Calculated properties

## rhombohedral CaSbO3 in R-3, No. 148, shear strain of +1.5% between the [11-20] and [0001] directions
HSE06 results
mean nearest-neighbour distance: 2.087 Å
smallest first-neighbour distance of calcium: 2.317 Å
maximum first-shell Ca–neighbour separation r_max: 2.583 Å

## tetragonal BaPt2S3 in P4_12_12, No. 92
r2SCAN results
electron eff. mass (ab plane): 1.7 m0
electron effective mass along c: 1.0 m0

## hexagonal LaAlSiO in P6_3mc, No. 186, at 7.5 GPa
r2SCAN results
atomic volume: 18.4 Å3/atom

## trigonal Po2Te3 in P3_121, No. 152
PBEsol results
total magnetic moment per atom: 0.00 μB/atom